Simulation summary

At the HSE06 hybrid DFT level, Ag incorporated on the Zn sublattice adjacent to a Zn vacancy (Ag<sub>Zn</sub>–V<sub>Zn</sub>) in ZnO shows a pairing energy (Fermi level at the valence band maximum, positive if bound) of 0.24 eV, a pairing energy (Fermi level in the middle of the gap, positive if bound) of 0.43 eV, a pairing energy (Fermi level at the conduction band minimum, positive if bound) of -0.66 eV and a pairing energy (neutral pair from neutral constituents, positive if bound) of 0.65 eV.
According to HSE06 hybrid DFT, C on Ga's site next to Li on Ga's site in wurtzite GaN [P63mc] (remark: the host may rearrange around C_Ga–Li_Ga(+2)) has a pairing energy (Fermi level at the valence band maximum, positive if bound) of 1.54 eV.
According to HSE06 hybrid DFT, Al on Hf's site next to a vacancy of O in HfO2 [Pca21] has a pairing energy (Al<sub>Hf</sub><sup>×</sup> + V<sub>O</sub><sup>••</sup> → (Al<sub>Hf</sub>-V<sub>O</sub>)<sup>••</sup>, positive if bound) of 0.87 eV, a pairing energy (Al<sub>Hf</sub>′ + V<sub>O</sub><sup>••</sup> → (Al<sub>Hf</sub>-V<sub>O</sub>)<sup>•</sup>, positive if bound) of 1.24 eV, a pairing energy (Al<sub>Hf</sub>′ + V<sub>O</sub><sup>•</sup> → (Al<sub>Hf</sub>-V<sub>O</sub>)<sup>×</sup>, positive if bound) of 0.85 eV, a pairing energy (Al<sub>Hf</sub>′ + V<sub>O</sub><sup>×</sup> → (Al<sub>Hf</sub>-V<sub>O</sub>)′, positive if bound) of 0.31 eV and a pairing energy (Al<sub>Hf</sub>′ + V<sub>O</sub>′′ → (Al<sub>Hf</sub>-V<sub>O</sub>)′′′, positive if bound) of -0.27 eV.
According to HSE06 hybrid DFT, substitutional As adjacent to substitutional Ga (As<sub>Si</sub>–Ga<sub>Si</sub>) in Si has a pairing energy (Fermi level at the valence band maximum, positive if bound) of 0.74 eV, a pairing energy (Fermi level in the middle of the gap, positive if bound) of 0.74 eV, a pairing energy (Fermi level at the conduction band minimum, positive if bound) of 0.74 eV and a pairing energy (neutral pair from neutral constituents, positive if bound) of 1.88 eV.
At the HSE06 hybrid DFT level, substitutional B adjacent to substitutional O (B<sub>C</sub>–O<sub>C</sub>) in cubic diamond (C) shows a pairing energy (B<sub>C</sub>′ + O<sub>C</sub><sup>••</sup> → (B<sub>C</sub>-O<sub>C</sub>)<sup>•</sup>, positive if bound) of 3.79 eV, a pairing energy (B<sub>C</sub>′ + O<sub>C</sub><sup>•</sup> → (B<sub>C</sub>-O<sub>C</sub>)<sup>×</sup>, positive if bound) of 2.84 eV, a pairing energy (B<sub>C</sub>′ + O<sub>C</sub><sup>×</sup> → (B<sub>C</sub>-O<sub>C</sub>)′, positive if bound) of 1.41 eV and a pairing energy (B<sub>C</sub>′ + O<sub>C</sub>′ → (B<sub>C</sub>-O<sub>C</sub>)′′, positive if bound) of 0.54 eV.
According to HSE06 hybrid DFT, As on Si's site next to N on O's site in α-quartz SiO2 [P3221] (remark: the host may rearrange around As_Si–N_O(-2)) has a pairing energy (As<sub>Si</sub>′ + N<sub>O</sub>′ → (As<sub>Si</sub>-N<sub>O</sub>)′′, positive if bound) of -0.44 eV.